DFT results

PBE0 run on Na2Be(CO3)2 in C2 finished: cell volume V (Z = 2) = 282.5 Å³, volume per atom = 12.84 Å³
r2SCAN run on cerium yttrium hydride CeY₂H₆ in I4/mmm finished: cell volume V (18 atoms) = 226.1 Å³